compound  space group  theory  cell volume per atom [Å³/atom]
rhombohedral LuSc₂Ga₂N₅  R3̄m  PET-OMAD-S (machine-learned potential)  10.8